{"formula": "Ge3TeSe2", "sg": "C2/m", "xc": "r²SCAN+rVV10", "cell volume [Å³]": 612.2, "number of atoms in the cell": 24}
{"formula": "copper antimonide (Cu5Sb)", "sg": "C2/m", "xc": "DFT-LDA", "cell volume (12 atoms) [Å³]": 154.5, "volume per atom [Å³]": 12.88}
{"formula": "Tl2MnPdF6", "sg": "Fm-3m", "xc": "r²SCAN+U", "cell volume [Å³]": 620.8, "number of atoms in the cell": 40}
{"formula": "magnesium platinum gallium oxide (Mg2PtGaO6)", "sg": "R3", "xc": "GGA-PBEsol", "cell volume (hexagonal axes) [Å³]": 306.7, "number of atoms in the cell": 30}
{"formula": "Cd4STe3", "sg": "P-4m2", "xc": "PET-MAD-S 1.6 (machine-learned potential)", "cell volume [Å³]": 260.2, "number of formula units Z": 1}
{"formula": "Fe-Pd compound Fe3Pd2", "sg": "P4/mmm", "xc": "r²SCAN", "cell volume (10 atoms) [Å³]": 133.8}
{"formula": "Ti-Ta-Re compound TiTaRe2", "sg": "Pmmm", "xc": "PET-OMAD-S (machine-learned potential)", "cell volume (4 atoms) [Å³]": 61.30}
{"formula": "magnesium gold oxide (MgAuO2)", "sg": "C2/m", "xc": "MACE-MPA-0 (machine-learned potential)", "cell volume [Å³]": 197.4, "number of formula units Z": 4}